With r2SCAN, we obtain for Zn3Ir2RhY3 [#189] a CIELAB lightness L* of 80, a CIELAB a* of 1, a b* coordinate in CIELAB colour space of -2 and a chroma C* of 2.